Simulation summary

Co2GeP (P21/c) by DFT (r2SCAN) => Drude plasma energy ħΩ_p 1.80 eV, root-mean-square Fermi velocity 3.08 ×10⁵ m/s, bulk resistivity × electron mean free path 49.9 ×10⁻¹⁶ Ω m², smallest intraband plasma frequency 1.31 eV, maximum plasma frequency 2.50 eV, resistivity × MFP along the best axis 29.4 ×10⁻¹⁶ Ω m²
W2MoSe4S2 (P3m1) by r2SCAN+SOC => magnitude of the conduction-band spin splitting 18 meV
LaOS(201)/BaSb2O6(11-20) interface by r2SCAN+rVV10 with HSE06 band edges => valence band step from BaSb2O6 to LaOS 2.98 eV, conduction band step from BaSb2O6 to LaOS 0.63 eV
Ga4AlSb5 (R3m) by r2SCAN+SOC (remark: The undoped crystal's own electrons and holes change the coefficient by 10 μV/K or more up to 10¹⁸ per cm³ at 600 K and up to 10¹⁹ at 900 K, and the second set's often at heavier doping and lower temperature too. Those values, of which some even have their sign reversed, hang on the gap, and on giving electrons and holes the same relaxation time. r2SCAN usually makes a gap too narrow. HSE06 gives these bands a gap of 0.76 eV) => intrinsic conductivity per unit relaxation time (σ/τ) at T = 300 K 0.00028 ×10¹⁸ per Ω m s, intrinsic conductivity per unit relaxation time (σ/τ) at T = 600 K 0.042 ×10¹⁸ per Ω m s, intrinsic conductivity per unit relaxation time (σ/τ) at T = 900 K 0.34 ×10¹⁸ per Ω m s
Ba2SnTe3 (C2/c) by DFT-PBEsol => atomic volume 39.1 Å³/atom
BaGa2UCl8 (Pmmm) by r2SCAN+rVV10 => a-axis electron effective mass 8.1 mₑ, effective electron mass in the b direction 29 mₑ
cesium ferrate (Cs2FeO4) (Pnma) by r2SCAN+U => isochoric specific heat capacity (298 K) 0.367 J/g·K
Fe3Ta2S8 (Pbam) by DFT (r2SCAN) => size of the spin moment per tantalum atom with spin-orbit interaction included 0.16 Bohr magnetons, total ms (with SOC) 6.00 μB per formula unit
Mg4Te3Se (P-4m2) by r2SCAN+rVV10 => bulk modulus (K) 41.2 GPa
TaPd2 (Cmcm), under biaxial strain of +0.8% in the (001) plane by DFT-PBEsol => electronic density of states near the Fermi level (within about 0.2 eV) 0.666 states/eV per atom, strain energy Es 2.869 meV/atom, mean biaxial stress (tension positive) 3.166 GPa
ZnGaF6 (R-3) by DFT (r2SCAN) => shear elastic modulus 35.7 GPa, elastic modulus (E) 82.0 GPa, Poisson's ratio 0.15, mass density 4.43 g cm⁻³, bulk modulus (K) 34.6 GPa, universal elastic anisotropy (AU) 2.4
Sc2CoGa, thin film exposing the (110) face, ≈9 Å thick, Ga → Ru substitution at the outermost Ga sites by HSEsol => calculated band gap 0.00 eV
Gd2Hf2O5S2 (I4/mmm) by DFT (r2SCAN) => Weiss constant θ -6.4 K
AcAlWO6 (P-31c) by r2SCAN shifted to the HSE06 gap => n∞ 2.00, high-frequency dielectric constant ε∞ 4.02, refractive index at a wavelength of 589 nm 2.05, long-wavelength Δn 0.001, birefringence at a wavelength of 589 nm 0.001, Abbe number Vd 30
LaZnN (P42/mmc) by rSCAN => electronic density of states near the Fermi level (within about 0.2 eV) 0.515 states/eV per atom
VCrRh (P4/nmm) by DFT (r2SCAN) => absorption cross section per particle volume (C_abs/V) for a small sphere immersed in water, 400 to 700 nm 7.9 μm²/μm³, absorption cross section per particle volume (C_abs/V) for a small sphere immersed in water, 700 to 1350 nm 3.1 μm²/μm³
Cr2S3 (P-3) by DFT (r2SCAN) => Weiss constant θ -93 K [measured: Cr2S3 (rhombohedral, R-3): Curie-Weiss temperature -585 K (from paramagnetic range above 300 K)]
Sr3UO2(TeO3)4 (C2/c) by DFT (r2SCAN) => stiffness matrix element C11 55.5 GPa, stiffness matrix element C12 22.8 GPa, stiffness matrix element C13 11.3 GPa, stiffness matrix element C22 88.8 GPa, stiffness matrix element C23 27.0 GPa, stiffness matrix element C33 68.9 GPa
SrCuInTe3 (P21/m), T = 300 K by r2SCAN+rVV10 => Λ_median of heat-carrying phonons 13 nm, median vg of heat-carrying phonons 1.6 km/s, median phonon lifetime (heat-carrying modes) 8.2 ps
kesterite CZTSe, Zn-on-Sn antisite defect by r2SCAN with HSE06 band edges (remark: further charges may be stable) => number of singly occupied orbitals in the -1 charge state 1, number of singly occupied orbitals in the -2 charge state 0.00
Ti4NiIr3 (I4/mmm), 193Ir Mössbauer spectrum by DFT (r2SCAN) => average isomer shift relative to Ir metal 1.65 mm/s
La3Ru2Sn3 (C2/m) by DFT (r2SCAN) => Drude plasma energy ħΩ_p 2.86 eV, root-mean-square Fermi velocity 3.73 ×10⁵ m/s, bulk resistivity × electron mean free path 24.1 ×10⁻¹⁶ Ω m², smallest intraband plasma frequency 2.32 eV, maximum plasma frequency 3.17 eV, resistivity × MFP along the best axis 19.9 ×10⁻¹⁶ Ω m²
Sr2Mg2Zn (C2/c) by DFT (r2SCAN) => interband imaginary permittivity ε″ at 0.5 eV 75, interband imaginary permittivity ε″ at 0.75 eV 50, interband imaginary permittivity ε″ at 1 eV 38, interband imaginary permittivity ε″ at 1.25 eV 24, interband imaginary permittivity ε″ at 1.5 eV 16, interband imaginary permittivity ε″ at 2 eV 11
RbPb2IO6 (P21/c) by DFT (r2SCAN) => EFG Vzz (I) 7.55 ×10²¹ V/m², I-site field-gradient asymmetry parameter 0.47, abs(CQ) for I 126 MHz, highest ν_NQR(I) 36.2 MHz
wurtzite beryllium selenide (P63mc), n-type carriers by HSE06+SOC => maximum PF/τ at 300 K 46 ×10¹⁰ W/(m K² s), maximum PF/τ at 600 K 130 ×10¹⁰ W/(m K² s), maximum PF/τ at 900 K 200 ×10¹⁰ W/(m K² s)
Mg14CdZnO16 (Pmmm), T = 300 K by DFT (r2SCAN) => intragranular κ_lat along the a axis (grain size 100 nm) 9.0 W/(m K), lattice thermal conductivity along the b axis within a single 100 nm grain 7.5 W/(m K), grain-interior phonon thermal conductivity parallel to c at 100 nm grain size 6.1 W/(m K)
NdMg2(111) deposited on Mg(10-11), coincidence cell 3 by r2SCAN+rVV10 => work of interfacial separation 1.63 J/m^2, d_min (film–substrate) 2.93 Å, CPD -0.558 eV
Co7Ir (Fm-3m) by DFT (r2SCAN) => real part of the relative permittivity at 633 nm -8.8, imaginary part of the relative permittivity at 633 nm 25
CaTi(BO3)2 (R-3), T = 600 K by DFT (r2SCAN) => Λ_median of heat-carrying phonons 9.3 nm, median vg of heat-carrying phonons 3.9 km/s, median phonon lifetime (heat-carrying modes) 2.0 ps
(100) Ba2Sn surface (Pnma), terminated by Ba over Ba, from the bulk band edges by DFT (r2SCAN) => surface EA 1.63 eV
ScNi2Sn (P63/mmc) by DFT (r2SCAN) => real part of the relative permittivity at 633 nm 0.81, imaginary part of the relative permittivity at 633 nm 14
HZO (HfZrO4) (Pc), Si-for-Hf substitution adjacent to a F-for-O substitution, modeled as an ordered alloy by hybrid DFT (HSE06) (remark: some electrons of F_O–Si_Hf(-5) may be the host's own; F_O–Si_Hf(-5) may not be converged; some electrons of Si_Hf(-2) may be the host's own) => E_bind for F_O^1- + Si_Hf^2- + 2 e⁻ -> (F_O–Si_Hf)^5- (> 0 is attractive) 0.91 eV